| Formula | Space group | Case | Functional | Result | measured |
|---|---|---|---|---|---|
| tetragonal Sn2ZrHfAs2 | P4mm | - | HSE06 hybrid DFT | volume 21.4 Å³/atom | - |
| monoclinic Pt2VHfSe8 | P2/m | ferromagnetic | r2SCAN+D3(BJ) | density of states N(E) averaged over approximately E_F ± 0.4 eV 0.352 states/eV per atom; spin polarization ratio near the Fermi energy 40.52 %; largest atomic spin magnetic moment 1.538 μ_B | - |
| orthorhombic Ir3Lu2Si5 | Ibam | - | r2SCAN meta-GGA | occupation n_5d per Lu atom 2.3; E_F-referenced center of mass of the occupied Lu 5d partial DOS -3.34 eV; occupation n_4f per Lu atom 14; E_F-referenced center of mass of the occupied Lu 4f partial DOS -5.06 eV; occupation n_5d per Ir atom 8.1; E_F-referenced center of mass of the occupied Ir 5d partial DOS -3.85 eV | - |
| Ca3EuSn8 | P-3m1 | - | DFT (PBEsol) | enthalpy of formation -0.49 eV atom⁻¹ | - |
| rhombohedral SrGeB2O6 | R-3 | - | HSE06 hybrid DFT | magnetization M 0.00 Bohr magnetons per atom | - |
| RbSbBrF3 | P-1 | (010) surface, ending in F over Sb | r2SCAN meta-GGA | calculated surface bandgap E_g 4.19 eV | - |
| trigonal Zn2BeSe3 | P3m1 | - | HSE06 hybrid DFT | calculated smallest valence-to-conduction band gap at the same k-point 3.036 eV | - |
| tetragonal Al2Pt2VTa | P-4m2 | - | HSE06 hybrid DFT | calculated smallest valence-to-conduction band gap at the same k-point 0.518 eV | - |
| alpha-zirconium | P63/mmc | - | vdW-DF3-opt2 | bulk modulus B 98 GPa | bulk modulus = 89.24 GPa (298 K) |
| tetragonal Mg5Te4S | I-4m2 | - | r2SCAN+rVV10 | energy above the hull (EAH) 38 meV/atom; E_coh per atom 3.34 eV atom⁻¹; crystal density 3.57 g/cc; SOC-corrected formation energy -1.118 eV atom⁻¹ | - |
| triclinic PtSBr2 | P-1 | - | r2SCAN+rVV10 | energy spacing of the two uppermost valence bands 0.04 eV | - |
| triclinic ZnCs2P2Se6 | P-1 | - | r2SCAN+rVV10 | effective electron mass at 29° to the b* axis 0.51 m0; effective mass of conduction electrons along a direction inclined 31° to the reciprocal lattice vector a* 0.84 m0; electron mass 8° off the [11−1] direction 1.5 m0 | - |
| cubic HgLu3N | Pm-3m | - | r2SCAN meta-GGA | occupation n_5d per Lu atom 2.1; E_F-referenced center of mass of the occupied Lu 5d partial DOS -2.26 eV; occupation n_4f per Lu atom 14; E_F-referenced center of mass of the occupied Lu 4f partial DOS -4.95 eV; occupation n_5d per Hg atom 9.8; E_F-referenced center of mass of the occupied Hg 5d partial DOS -7.21 eV | - |
| monoclinic OsHgCl6 | C2/c | - | r2SCAN+rVV10 | average partial charge on mercury by Bader partitioning 0.87 e; average partial charge on osmium by Bader partitioning 1.55 e; average partial charge on chlorine by Bader partitioning -0.40 e | - |
| monoclinic Ga2Ca3Ba2 | C2/m | - | r2SCAN meta-GGA | distance between the nearest calcium and gallium atoms 3.20 Å; distance between the nearest barium and gallium atoms 3.54 Å | - |
| trigonal AlCo2Ba2F11 | P32 | - | r2SCAN+U | volume 13.7 Å³/atom | - |